DFT results

At the r2SCAN+rVV10 level, In4HgTe2Se (P2/m, no. 10) shows a unit-cell volume of 221.2 Å³ and a number of atoms in the cell of 8.
At the DFT-r2SCAN level, Mo6HgSe8 (R-3, no. 148) shows a unit-cell volume (hexagonal axes) of 968.9 Å³ and a number of atoms in the cell of 45.
According to PET-OMAD-S (machine-learned potential), PdTeSe (P3m1, no. 156) has a unit-cell volume of 63.91 Å³, a number of atoms in the cell of 3 and a volume per atom of 21.30 Å³.
According to DFT-r2SCAN, Ag4Pd5 (C2/m, no. 12) has a unit-cell volume (Z = 2) of 286.9 Å³.
According to PET-OMat-S (machine-learned potential), Si3GeSn2 (P3m1, no. 156) has a unit-cell volume of 155.5 Å³ and a number of atoms in the cell of 6.
At the PET-OMat-S (machine-learned potential) level, Al4MnLa (Pmma, no. 51) shows a unit-cell volume of 226.7 Å³, a number of formula units Z of 2 and a volume per atom of 18.89 Å³.
At the MACE-MPA-0 (machine-learned potential) level, ordered Ca0.5Sr0.5TiO3 (P4mm, no. 99) shows a unit-cell volume of 121.8 Å³, a number of atoms in the cell of 10 and a volume per atom of 12.18 Å³.
At the r2SCANh level, Cu2GeSeS2 (Cc, no. 9) shows a unit-cell volume of 461.3 Å³, a number of atoms in the cell of 24 and a volume per atom of 19.22 Å³.
According to vdW-DF2, antimony sulfobromide (Pnma, no. 62) has a unit-cell volume (Z = 4) of 370.0 Å³ and a volume per atom of 30.83 Å³.
According to DFT-r2SCAN, HfSc4GeSi2O14 (Cm, no. 8) has a unit-cell volume of 550.7 Å³ and a number of formula units Z of 2.
At the DFT-r2SCAN level, Ag4RuCuSc4 (Cmmm, no. 65) shows a unit-cell volume (Z = 2) of 356.2 Å³ and a volume per atom of 17.81 Å³.
According to MACE-MPA-0 (machine-learned potential), Au3Nb2Ta (P4/mmm, no. 123) has a unit-cell volume of 105.4 Å³ and a number of atoms in the cell of 6.